Compound  Space group  Theory  Effective e33 along the optimum direction [C m⁻²]  Maximum longitudinal piezoelectric strain coefficient [pC/N]  Maximum shear piezoelectric response d_shear [pC/N]  Unsigned hydrostatic piezo coefficient dh [pC/N]  Maximum thickness-mode electromechanical coupling coefficient k_t² [%]  Highest electromechanical coupling k² in the thickness-shear mode [%]
orthorhombic LiHSeO₃  P2₁2₁2₁, orthorhombic  r²SCAN  0.03  0.9  6.1  0.0  0.1  0.6